First-principles data

According to r2SCAN+rVV10, CIY in C2/m has a cell volume V of 294.6 Å³, a number of atoms in the cell of 12 and a volume per atom of 24.55 Å³.

At the PBEsol level, O5Sr2Ti2 in Pmmm shows a unit cell volume of 117.6 Å³ and a number of formula units Z of 1.

At the PBEsol level, R8 Ge in R-3 shows a unit cell volume (hexagonal axes, 24 atoms) of 494.0 Å³.

According to r2SCAN, TiAl4C4 in P-3m1 has a unit cell volume of 100.2 Å³ and a number of formula units Z of 1.